Simulation summary

Within DFT (r2SCAN), ordered CaGa0.5Al1.5 in Pmm2 is found to have an energy above hull of 66 meV/atom, a cohesive energy of 3.32 eV/atom, a states at Fermi level of 0.41 per eV per atom, an unenhanced Sommerfeld coefficient of 2.91 mJ/(mol K²) and a density of 2.80 g/cm³.
ErAl3 in R-3m was studied in DFT (r2SCAN), where its energy above hull equals 0.0 meV/atom, its states at Fermi level equals 0.28 per eV per atom, its unenhanced Sommerfeld coefficient equals 2.60 mJ/(mol K²) and its density equals 5.51 g/cm³. In the lab, ErAl3 (Pm-3m) shows a density of 5.498 g/cm³ (X-ray density).
La8Mg2Zn in C2/m was studied in DFT (r2SCAN), where its energy above hull equals 47 meV/atom, its cohesive energy equals 3.38 eV/atom, its states at Fermi level equals 1.02 per eV per atom, its unenhanced Sommerfeld coefficient equals 26.4 mJ/(mol K²) and its density equals 5.53 g/cm³.
LaIrAl4 in Pmma was studied in DFT (r2SCAN), where its energy above hull equals 44 meV/atom, its cohesive energy equals 4.99 eV/atom, its states at Fermi level equals 0.16 per eV per atom, its unenhanced Sommerfeld coefficient equals 2.28 mJ/(mol K²), its density equals 6.32 g/cm³ and its formation energy with spin-orbit coupling equals -0.748 eV/atom.
BaZn4 in I4/mmm was studied in DFT (r2SCAN), where its energy above hull equals 60 meV/atom, its cohesive energy equals 1.78 eV/atom, its states at Fermi level equals 0.59 per eV per atom, its unenhanced Sommerfeld coefficient equals 6.90 mJ/(mol K²) and its density equals 6.02 g/cm³.
BaGeSb in P-6m2 was studied in r²SCAN+rVV10, where its energy above hull equals 137 meV/atom, its cohesive energy equals 3.71 eV/atom, its states at Fermi level equals 0.43 per eV per atom, its unenhanced Sommerfeld coefficient equals 3.00 mJ/(mol K²), its density equals 5.63 g/cm³ and its formation energy with spin-orbit coupling equals -0.683 eV/atom.
CsV2Br6 in C2/m was studied in r²SCAN+U+rVV10, where its energy above hull equals 59 meV/atom, its states at Fermi level equals 0.41 per eV per atom, its unenhanced Sommerfeld coefficient equals 8.73 mJ/(mol K²) and its density equals 3.78 g/cm³.
Within DFT (r2SCAN), TiPdZnAl in F-43m is found to have an energy above hull of 71 meV/atom, a cohesive energy of 3.99 eV/atom, a states at Fermi level of 0.45 per eV per atom, an unenhanced Sommerfeld coefficient of 4.28 mJ/(mol K²) and a density of 6.90 g/cm³.
CaMgIn in Pnma was studied in DFT (r2SCAN), where its energy above hull equals 6 meV/atom, its cohesive energy equals 2.48 eV/atom, its states at Fermi level equals 0.57 per eV per atom, its unenhanced Sommerfeld coefficient equals 4.05 mJ/(mol K²) and its density equals 3.61 g/cm³.
Within DFT (r2SCAN), Ti2MnCoPt2Ga2 in P-4m2 is found to have an energy above hull of 94 meV/atom, a cohesive energy of 4.95 eV/atom, a states at Fermi level of 0.67 per eV per atom, an unenhanced Sommerfeld coefficient of 12.64 mJ/(mol K²), a density of 10.7 g/cm³ and a formation energy with spin-orbit coupling of -0.648 eV/atom.
Within DFT (r2SCAN), FeIr5 in Cmmm is found to have an energy above hull of 22 meV/atom, a cohesive energy of 6.78 eV/atom, a states at Fermi level of 0.77 per eV per atom, an unenhanced Sommerfeld coefficient of 10.92 mJ/(mol K²), a density of 20.22 g/cm³ and a formation energy with spin-orbit coupling of -0.068 eV/atom.
Within DFT (r2SCAN), LaNi2Ir3 in P6/mmm is found to have an energy above hull of 0.0 meV/atom, a cohesive energy of 6.22 eV/atom, a states at Fermi level of 0.78 per eV per atom, an unenhanced Sommerfeld coefficient of 11.04 mJ/(mol K²), a density of 14.23 g/cm³ and a formation energy with spin-orbit coupling of -0.465 eV/atom.
Zr4CuZn in P4/mcc was studied in DFT (r2SCAN), where its energy above hull equals 21 meV/atom, its cohesive energy equals 4.84 eV/atom, its states at Fermi level equals 1.19 per eV per atom, its unenhanced Sommerfeld coefficient equals 16.86 mJ/(mol K²) and its density equals 7.01 g/cm³.
L10 NiPd was studied in DFT (r2SCAN), where its energy above hull equals 50 meV/atom, its cohesive energy equals 4.34 eV/atom, its states at Fermi level equals 1.29 per eV per atom, its unenhanced Sommerfeld coefficient equals 6.10 mJ/(mol K²) and its density equals 10.63 g/cm³.
Zr3Co in I-42m was studied in DFT (r2SCAN), where its energy above hull equals 70 meV/atom, its cohesive energy equals 5.54 eV/atom, its states at Fermi level equals 1.07 per eV per atom, its unenhanced Sommerfeld coefficient equals 10.08 mJ/(mol K²) and its density equals 7.07 g/cm³. In experiments on Zr3Co (PuBr3 (BRe3) type, Cmcm), the density is 7.07 g/cm³.
Mg3CuZn2 in Cmmm was studied in DFT (r2SCAN), where its energy above hull equals 81 meV/atom, its cohesive energy equals 2.06 eV/atom, its states at Fermi level equals 0.30 per eV per atom, its unenhanced Sommerfeld coefficient equals 4.20 mJ/(mol K²) and its density equals 4.47 g/cm³.
Within DFT (r2SCAN), Ba2Pd3P3 in Immm is found to have an energy above hull of 35 meV/atom, a cohesive energy of 4.26 eV/atom, a states at Fermi level of 0.32 per eV per atom, an unenhanced Sommerfeld coefficient of 5.92 mJ/(mol K²) and a density of 6.86 g/cm³.
Within DFT (r2SCAN), KNiUS4 in P2_1/m is found to have an energy above hull of 82 meV/atom, a cohesive energy of 4.49 eV/atom, a states at Fermi level of 0.20 per eV per atom, an unenhanced Sommerfeld coefficient of 3.29 mJ/(mol K²), a density of 4.82 g/cm³ and a formation energy with spin-orbit coupling of -1.241 eV/atom.
AuGaGe in P6_3mc was studied in DFT (r2SCAN), where its energy above hull equals 93 meV/atom, its cohesive energy equals 3.43 eV/atom, its states at Fermi level equals 0.25 per eV per atom, its unenhanced Sommerfeld coefficient equals 1.74 mJ/(mol K²), its density equals 8.97 g/cm³ and its formation energy with spin-orbit coupling equals -0.064 eV/atom.
Within DFT (r2SCAN), CaCoIrSi2 in I-4m2 is found to have an energy above hull of 0.0 meV/atom, a cohesive energy of 5.44 eV/atom, a states at Fermi level of 0.30 per eV per atom, an unenhanced Sommerfeld coefficient of 3.50 mJ/(mol K²), a density of 7.30 g/cm³ and a formation energy with spin-orbit coupling of -0.778 eV/atom.
Within DFT (r2SCAN), ScNi6B4 in I-42m is found to have an energy above hull of 116 meV/atom, a cohesive energy of 5.48 eV/atom, a states at Fermi level of 0.45 per eV per atom, an unenhanced Sommerfeld coefficient of 11.8 mJ/(mol K²) and a density of 7.05 g/cm³.
Within DFT (r2SCAN), IrCu7Zn4 in P-1 is found to have an energy above hull of 55 meV/atom, a cohesive energy of 3.43 eV/atom, a states at Fermi level of 0.30 per eV per atom, an unenhanced Sommerfeld coefficient of 8.4 mJ/(mol K²), a density of 10.04 g/cm³ and a formation energy with spin-orbit coupling of -0.072 eV/atom.
Within DFT (r2SCAN), Sr6Au5Bi in Cmmm is found to have an energy above hull of 74 meV/atom, a cohesive energy of 3.33 eV/atom, a states at Fermi level of 0.55 per eV per atom, an unenhanced Sommerfeld coefficient of 15.6 mJ/(mol K²), a density of 8.19 g/cm³ and a formation energy with spin-orbit coupling of -0.804 eV/atom.
Within DFT (r2SCAN), Mn6FeCo in P4/mmm is found to have an energy above hull of 59 meV/atom, a cohesive energy of 3.62 eV/atom, a states at Fermi level of 0.35 per eV per atom, an unenhanced Sommerfeld coefficient of 6.72 mJ/(mol K²) and a density of 7.24 g/cm³.
Ba5In9 in Cmcm was studied in DFT (r2SCAN), where its energy above hull equals 0.0 meV/atom, its cohesive energy equals 2.92 eV/atom, its states at Fermi level equals 0.27 per eV per atom, its unenhanced Sommerfeld coefficient equals 8.8 mJ/(mol K²) and its density equals 6.03 g/cm³.
RhTe2 in C2/m was studied in DFT (r2SCAN), where its energy above hull equals 0.0 meV/atom, its cohesive energy equals 3.80 eV/atom, its states at Fermi level equals 0.20 per eV per atom, its unenhanced Sommerfeld coefficient equals 1.44 mJ/(mol K²), its density equals 8.22 g/cm³ and its formation energy with spin-orbit coupling equals -0.460 eV/atom. In the lab, RhTe2 (pyrite, Pa-3) shows a density of 8.89 g/cm³ (polycrystal, X-ray density from lattice parameter).
Ti6CON in P4_2nm was studied in DFT (r2SCAN), where its energy above hull equals 8 meV/atom, its cohesive energy equals 6.22 eV/atom, its states at Fermi level equals 0.48 per eV per atom, its unenhanced Sommerfeld coefficient equals 10.08 mJ/(mol K²) and its density equals 4.86 g/cm³.
Y2Co2Ru in C2/c was studied in DFT (r2SCAN), where its energy above hull equals 64 meV/atom, its cohesive energy equals 4.96 eV/atom, its states at Fermi level equals 0.51 per eV per atom, its unenhanced Sommerfeld coefficient equals 6.05 mJ/(mol K²) and its density equals 7.14 g/cm³.
Within DFT (r2SCAN), ScHfNi4 in F-43m is found to have an energy above hull of 24 meV/atom, a cohesive energy of 5.30 eV/atom, a states at Fermi level of 0.68 per eV per atom, an unenhanced Sommerfeld coefficient of 9.54 mJ/(mol K²), a density of 9.46 g/cm³ and a formation energy with spin-orbit coupling of -0.472 eV/atom.
MgRh6Ga5 in Immm was studied in DFT (r2SCAN), where its energy above hull equals 0.0 meV/atom, its cohesive energy equals 4.82 eV/atom, its states at Fermi level equals 0.15 per eV per atom, its unenhanced Sommerfeld coefficient equals 4.2 mJ/(mol K²) and its density equals 10.06 g/cm³.
CeRu2Si2 in I4/mmm was studied in DFT (r2SCAN), where its energy above hull equals 0.0 meV/atom, its cohesive energy equals 6.12 eV/atom, its states at Fermi level equals 0.64 per eV per atom, its unenhanced Sommerfeld coefficient equals 7.50 mJ/(mol K²) and its density equals 7.72 g/cm³. Experiment gives it a Sommerfeld coefficient of 355 mJ/(mol K²) (low temperature, heavy fermion state).
NaEuPd2Sn4 in Amm2 was studied in DFT (r2SCAN), where its energy above hull equals 0.0 meV/atom, its cohesive energy equals 3.64 eV/atom, its states at Fermi level equals 0.43 per eV per atom, its unenhanced Sommerfeld coefficient equals 8.16 mJ/(mol K²), its density equals 7.67 g/cm³ and its formation energy with spin-orbit coupling equals -0.573 eV/atom.